At the vdW-DF2 level, TaGaOCl₄ (C2, monoclinic) shows a conventional cell volume of 349.2 Å³ and a number of atoms in the cell of 14. At the DFT (r2SCAN) level, Sn₃SeS₂ (P3, trigonal) shows a conventional cell volume (Z = 4) of 687.4 Å³. At the DFT (PBEsol) level, Rh4AuMg3 (P4/mmm) shows a volume of the conventional unit cell of 118.4 Å³ and a number of atoms in the cell of 8. At the DFT (r2SCAN) level, SrCaIrGaO₆ (Cm, monoclinic) shows a conventional cell volume of 234.3 Å³, a number of formula units Z of 2 and a volume per atom of 11.72 Å³. At the r2SCAN+rVV10 level, R-niobium pentoxide shows a conventional cell volume (14 atoms) of 194.9 Å³. At the DFT (r2SCAN) level, Hf₃Pb (R3m, rhombohedral) shows a conventional cell volume (hexagonal axes, 12 atoms) of 278.5 Å³. At the DFT (r2SCAN) level, Ti₃MnRu₄ (P4/mmm, tetragonal) shows a volume of the unit cell (Z = 1) of 114.2 Å³ and a volume per atom of 14.27 Å³. At the DFT (r2SCAN) level, Pt₃Ag₂ (P3̄m1, trigonal) shows a unit-cell volume (5 atoms) of 79.50 Å³. At the DFT (r2SCAN) level, Ni3PtAl4 (P4/mmm) shows a unit-cell volume (Z = 1) of 99.36 Å³. According to SevenNet-l3i5 (machine-learned potential), CoInO₄ (P2₁/c, monoclinic) has a unit cell volume of 138.4 Å³ and a number of atoms in the cell of 12. At the DFT (PBE) level, PbTi2SnO6 (P4/mmm) shows a unit cell volume (Z = 1) of 123.8 Å³. At the DFT (r2SCAN) level, NaGaSi₂O₆ (Pbca, orthorhombic) shows a cell volume (Z = 8) of 834.4 Å³. According to DFT (LDA), tetragonal zirconia has a unit cell volume (Z = 2) of 64.87 Å³ and a volume per atom of 10.81 Å³. At the PET-OMat-S (machine-learned potential) level, ScAu₃ (Pmmn, orthorhombic) shows a volume of the unit cell (Z = 2) of 146.8 Å³ and a volume per atom of 18.34 Å³. According to r2SCAN+rVV10, K₂NbO₃Cl (Aem2, orthorhombic) has a unit cell volume of 474.3 Å³ and a number of formula units Z of 4. According to hybrid DFT (HSE06), SrAlSn (P-6m2) has a cell volume (Z = 1) of 87.64 Å³ and a volume per atom of 29.21 Å³. At the BEEF-vdW level, ZrSn₂S₆ (C2/m, monoclinic) shows a conventional cell volume of 458.1 Å³ and a number of formula units Z of 2. According to DFT (r2SCAN), V₆CrRu₅ (Immm, orthorhombic) has a volume of the conventional unit cell (Z = 2) of 314.5 Å³. At the DFT (PBEsol) level, ordered NbAs₀.₅P₀.₅ (Imm2, orthorhombic) shows a unit cell volume of 130.7 Å³ and a number of atoms in the cell of 8. At the DFT (r2SCAN) level, tungsten trioxide (WO₃) (R3m, rhombohedral) shows a conventional cell volume (hexagonal axes) of 167.5 Å³ and a number of formula units Z of 3. According to PET-OMat-S (machine-learned potential), C14 CeOs₂ has a cell volume V (12 atoms) of 222.0 Å³. At the MS1 level, Sc₂InAl₂N₅ (I4mm, tetragonal) shows a unit cell volume of 214.4 Å³ and a number of formula units Z of 2. According to hybrid DFT (HSE06), molybdenum monocarbide (MoC) (F4̄3m, cubic) has a conventional cell volume (Z = 4) of 99.90 Å³ and a volume per atom of 12.49 Å³. According to r2SCAN+rVV10, AcCl3 (P63/m) has a cell volume of 228.7 Å³ and a number of atoms in the cell of 8.